First-principles data

| crystal | space group | method | result |
|---|---|---|---|
| monoclinic lanthanum yttrium iron oxide (La3YFe4O12) | Pm | r²SCAN+U | ⟨q_Bader⟩(La) 2.15 e; ⟨q_Bader⟩(Y) 2.25 e; ⟨q_Bader⟩(Fe) 1.88 e; ⟨q_Bader⟩(O) -1.35 e |
| orthorhombic francium silver titanium selenide (Fr2Ag2TiSe4) | C222 | r²SCAN + spin-orbit coupling | SOC-corrected r2SCAN band gap 1.61 eV |
| orthorhombic Ca-Cu compound Ca2Cu3 | Cmce | r²SCAN | V/N 19.7 Å^3/atom |
| orthorhombic cesium gallium antimonide (Cs2GaSb2) | Pnma | r²SCAN+rVV10 | vibrational free energy at 50 K 14 meV atom⁻¹; vibrational free energy at 100 K 3 meV atom⁻¹; vibrational free energy at 200 K -33 meV atom⁻¹; vibrational free energy at 298 K -81 meV atom⁻¹; vibrational free energy at 600 K -273 meV atom⁻¹; vibrational free energy at 1000 K -587 meV atom⁻¹ |